First-principles data

According to HSE06 with spin–orbit coupling, p-type transport in cubic perovskite strontium metasilicate has a Seebeck coefficient at 300 K (doping 1e+18 per cm³) of 682 μV/K, a Seebeck coefficient at 300 K (doping 1e+19 per cm³) of 484 μV/K, a Seebeck coefficient at 300 K (doping 1e+20 per cm³) of 290 μV/K and a Seebeck coefficient at 300 K (doping 1e+21 per cm³) of 126 μV/K.
At the r2SCAN+rVV10 with HSE06 band edges level, a vacancy on the Se sublattice in ordered ZrSe0.5S1.5 in C2/m (under the most favorable growth conditions for the defect) (remark: further charges may be stable) shows a formation energy with Fermi level at valence band top (charge +2) of -0.55 eV, a formation energy with Fermi level at valence band top (charge +1) of 0.74 eV and a formation energy with Fermi level at valence band top (charge 0) of 2.06 eV.
At the r2SCAN level, Ge12Pt4Y in Im-3 shows a formation energy of -0.34 eV per atom.
According to r2SCAN+U, FMn4O7 in P1 has a states at the Fermi level per eV per atom of its element (Mn 3d) of 0.047, a states at the Fermi level per eV per atom of its element (O 2p) of 0.021 and a states at the Fermi level per eV per atom of its element (F 2p) of 0.015.